DFT results

Task: estimate the HSE06 + spin-orbit coupling result for MgTe/Hg0.625Mg0.375Te on CdTe(001).
Answer: electron barrier from the first layer into the second -1.419 eV, hole barrier from the first layer into the second -0.748 eV, calculated first layer's gap 2.935 eV and calculated second layer's gap 0.767 eV

Q: What does HSE06 + spin-orbit coupling give for MgS0.4375Te0.5625/GaSb on GaSb(110) (remark: this method failed a lab check: barrier for electrons)?
A: The electron barrier from the first layer into the second is -0.454 eV.

Q: What does HSE06 + spin-orbit coupling give for the GaSb/GaSb0.6875As0.3125 interface on a (001) GaSb0.6875As0.3125 substrate?
A: The electron barrier from the first layer into the second is -0.342 eV, the hole barrier from the first layer into the second is 0.246 eV, the calculated first layer's gap is 0.701 eV and the calculated second layer's gap is 0.605 eV.

Q: What does HSE06 + spin-orbit coupling give for the AlSb₀.₂₅P₀.₇₅/Ge interface on a (110) Ge substrate (remark: this method failed a lab check: barrier for electrons)?
A: The electron barrier from the first layer into the second is 0.221 eV.

Q: What does HSE06 + spin-orbit coupling give for the InAs/In₀.₇₅Al₀.₁₂₅Ga₀.₁₂₅As interface on a (001) InAs substrate?
A: The electron barrier from the first layer into the second is 0.145 eV, the hole barrier from the first layer into the second is -0.006 eV, the calculated first layer's gap is 0.300 eV and the calculated second layer's gap is 0.439 eV.

Task: estimate the HSE06 + spin-orbit coupling result for the GaSb/In₀.₀₆₂₅Ga₀.₉₃₇₅As₀.₁₂₅Sb₀.₈₇₅ interface on a (110) GaSb substrate.
Answer: electron barrier from the first layer into the second -0.237 eV, hole barrier from the first layer into the second 0.0205 eV, calculated first layer's gap 0.593 eV and calculated second layer's gap 0.377 eV

Q: What does HSE06 + spin-orbit coupling give for the In₀.₇₅Al₀.₂₅As₀.₈₇₅Sb₀.₁₂₅/Ga₀.₈₇₅Al₀.₁₂₅Sb interface on a (001) GaSb substrate?
A: The electron barrier from the first layer into the second is 0.678 eV, the hole barrier from the first layer into the second is -0.479 eV, the calculated first layer's gap is 0.517 eV and the calculated second layer's gap is 0.716 eV.

Q: What does HSE06 + spin-orbit coupling give for In0.75Al0.25Sb/In0.875Ga0.125P0.375Sb0.625 on In0.75Al0.25Sb(001) (remark: a layer has next to no gap)?
A: The electron barrier from the first layer into the second is -0.494 eV, the hole barrier from the first layer into the second is -0.015 eV, the calculated first layer's gap is 0.529 eV and the calculated second layer's gap is 0.020 eV.

Q: What does HSE06 + spin-orbit coupling give for InP0.9375Sb0.0625/Hg0.4375Cd0.5625S on InP0.9375Sb0.0625(110) (remark: this method failed a lab check: barrier for electrons)?
A: The electron barrier from the first layer into the second is -0.512 eV.

Q: What does HSE06 + spin-orbit coupling give for In0.125Al0.875As0.25Sb0.75/InAs on GaSb(001)?
A: The electron barrier from the first layer into the second is -1.299 eV, the hole barrier from the first layer into the second is 0.151 eV, the calculated first layer's gap is 1.410 eV and the calculated second layer's gap is 0.263 eV.

Task: estimate the HSE06 + spin-orbit coupling result for the GaSb₀.₅As₀.₅/AlSb₀.₅As₀.₅ interface on a (001) InP substrate.
Answer: electron barrier from the first layer into the second 0.379 eV, hole barrier from the first layer into the second 0.446 eV, calculated first layer's gap 0.741 eV and calculated second layer's gap 1.57 eV

Q: What does HSE06 + spin-orbit coupling give for the InP₀.₁₈₇₅As₀.₈₁₂₅/InAs interface on a (110) GaSb substrate?
A: The electron barrier from the first layer into the second is -0.053 eV, the hole barrier from the first layer into the second is -0.054 eV, the calculated first layer's gap is 0.360 eV and the calculated second layer's gap is 0.253 eV.